DFT results

- Cr5B2As (I4/mcm): r2SCAN Cr 3d partial density of states at the Fermi level per eV per Cr atom 0.84, B 2p partial density of states at the Fermi level per eV per B atom 0.054, As 4s partial density of states at the Fermi level per eV per As atom 0.032, As 4p partial density of states at the Fermi level per eV per As atom 0.16
- ordered Hf0.5Ti0.5Zn (P4/mmm): r2SCAN Hf 5d partial density of states at the Fermi level per eV per Hf atom 0.34, Ti 3d partial density of states at the Fermi level per eV per Ti atom 0.47, Zn 3d partial density of states at the Fermi level per eV per Zn atom 0.007
- ZnSc6S5 (C2/m): r2SCAN Zn 3d partial density of states at the Fermi level per eV per Zn atom 0.015, Sc 3d partial density of states at the Fermi level per eV per Sc atom 0.55, S 3p partial density of states at the Fermi level per eV per S atom 0.055
- Ti3Mn (Immm): r2SCAN Ti 3d partial density of states at the Fermi level per eV per Ti atom 0.64, Mn 3d partial density of states at the Fermi level per eV per Mn atom 0.30
- Cu2AlTe3 (Cc): r²SCAN+rVV10 Cu 3d partial density of states at the Fermi level per eV per Cu atom 0.37, Al 3p partial density of states at the Fermi level per eV per Al atom 0.058, Te 5s partial density of states at the Fermi level per eV per Te atom 0.010, Te 5p partial density of states at the Fermi level per eV per Te atom 0.54
- La2NiCuZn4 (Amm2): r2SCAN La 5d partial density of states at the Fermi level per eV per La atom 0.58, La 4f partial density of states at the Fermi level per eV per La atom 0.089, Ni 3d partial density of states at the Fermi level per eV per Ni atom 0.27, Cu 3d partial density of states at the Fermi level per eV per Cu atom 0.042, Zn 3d partial density of states at the Fermi level per eV per Zn atom 0.007
- TaFeSi (Cmcm): r2SCAN Ta 5d partial density of states at the Fermi level per eV per Ta atom 0.51, Fe 3d partial density of states at the Fermi level per eV per Fe atom 0.72, Si 3p partial density of states at the Fermi level per eV per Si atom 0.10
- Sc5HfAl4 (P4/mmm): r2SCAN Sc 3d partial density of states at the Fermi level per eV per Sc atom 0.73, Hf 5d partial density of states at the Fermi level per eV per Hf atom 1.15, Al 3p partial density of states at the Fermi level per eV per Al atom 0.21
- LiHoSn (P63mc): r2SCAN Ho 5d partial density of states at the Fermi level per eV per Ho atom 0.40, Sn 5s partial density of states at the Fermi level per eV per Sn atom 0.002, Sn 5p partial density of states at the Fermi level per eV per Sn atom 0.082
- CaIr2Ga2 (I4/mmm): r2SCAN Ca 3d partial density of states at the Fermi level per eV per Ca atom 0.10, Ir 5d partial density of states at the Fermi level per eV per Ir atom 0.38, Ga 4s partial density of states at the Fermi level per eV per Ga atom 0.031, Ga 4p partial density of states at the Fermi level per eV per Ga atom 0.24
- LaCuAuIn (F-43m): r2SCAN La 5d partial density of states at the Fermi level per eV per La atom 0.60, La 4f partial density of states at the Fermi level per eV per La atom 0.054, Cu 3d partial density of states at the Fermi level per eV per Cu atom 0.099, Au 5d partial density of states at the Fermi level per eV per Au atom 0.067, In 5s partial density of states at the Fermi level per eV per In atom 0.016, In 5p partial density of states at the Fermi level per eV per In atom 0.50
- La2MgZn4In3 (P-4m2): r2SCAN La 5d partial density of states at the Fermi level per eV per La atom 0.79, La 4f partial density of states at the Fermi level per eV per La atom 0.085, Zn 3d partial density of states at the Fermi level per eV per Zn atom 0.008, In 5s partial density of states at the Fermi level per eV per In atom 0.020, In 5p partial density of states at the Fermi level per eV per In atom 0.30
- MoRhSi (Pnma): r2SCAN Mo 4d partial density of states at the Fermi level per eV per Mo atom 0.47, Rh 4d partial density of states at the Fermi level per eV per Rh atom 0.19, Si 3p partial density of states at the Fermi level per eV per Si atom 0.048
- ordered YMg1.5Zn1.5 (R3m): r2SCAN Y 4d partial density of states at the Fermi level per eV per Y atom 0.72, Zn 3d partial density of states at the Fermi level per eV per Zn atom 0.008
- Hf2MnAu (P4/mmm): r2SCAN Hf 5d partial density of states at the Fermi level per eV per Hf atom 0.58, Mn 3d partial density of states at the Fermi level per eV per Mn atom 0.52, Au 5d partial density of states at the Fermi level per eV per Au atom 0.098
- Hf4AuC2Sb (P-6m2): r2SCAN Hf 5d partial density of states at the Fermi level per eV per Hf atom 0.74, Au 5d partial density of states at the Fermi level per eV per Au atom 0.12, C 2p partial density of states at the Fermi level per eV per C atom 0.15, Sb 5s partial density of states at the Fermi level per eV per Sb atom 0.012, Sb 5p partial density of states at the Fermi level per eV per Sb atom 0.39
- Ca3Mg9Rh2 (Immm): r2SCAN Ca 3d partial density of states at the Fermi level per eV per Ca atom 0.60, Rh 4d partial density of states at the Fermi level per eV per Rh atom 0.43
- V7Ga3 (C2/m): r2SCAN V 3d partial density of states at the Fermi level per eV per V atom 0.67, Ga 4s partial density of states at the Fermi level per eV per Ga atom 0.013, Ga 4p partial density of states at the Fermi level per eV per Ga atom 0.15
- Sc3Al3C (Fd-3m): r2SCAN Sc 3d partial density of states at the Fermi level per eV per Sc atom 0.81, Al 3p partial density of states at the Fermi level per eV per Al atom 0.35, C 2p partial density of states at the Fermi level per eV per C atom 0.19
- SrIr2PdGa4 (R-3m): r2SCAN Sr 4d partial density of states at the Fermi level per eV per Sr atom 0.38, Ir 5d partial density of states at the Fermi level per eV per Ir atom 0.48, Pd 4d partial density of states at the Fermi level per eV per Pd atom 0.21, Ga 4s partial density of states at the Fermi level per eV per Ga atom 0.039, Ga 4p partial density of states at the Fermi level per eV per Ga atom 0.26
- RuRh (P-6m2): r2SCAN Ru 4d partial density of states at the Fermi level per eV per Ru atom 1.05, Rh 4d partial density of states at the Fermi level per eV per Rh atom 0.94
- Ca2Mg3Pt2Sn (Cm): r2SCAN Ca 3d partial density of states at the Fermi level per eV per Ca atom 0.38, Pt 5d partial density of states at the Fermi level per eV per Pt atom 0.17, Sn 5s partial density of states at the Fermi level per eV per Sn atom 0.033, Sn 5p partial density of states at the Fermi level per eV per Sn atom 0.78
- NiIr2Se5 (Cmcm): r²SCAN+rVV10 Ni 3d partial density of states at the Fermi level per eV per Ni atom 1.25, Ir 5d partial density of states at the Fermi level per eV per Ir atom 0.47, Se 4p partial density of states at the Fermi level per eV per Se atom 0.31
- CaIr2AlSi (P4/nmm): r2SCAN Ca 3d partial density of states at the Fermi level per eV per Ca atom 0.21, Ir 5d partial density of states at the Fermi level per eV per Ir atom 0.25, Al 3p partial density of states at the Fermi level per eV per Al atom 0.30, Si 3p partial density of states at the Fermi level per eV per Si atom 0.19